First-principles data

Ta₂CrMn₂Re [C2/m] was studied in PBEsol, where its unit cell volume (Z = 2) equals 165.7 Å³.
VAl₅ [R3̄c] was studied in PBE, where its unit cell volume (hexagonal axes, 36 atoms) equals 552.5 Å³.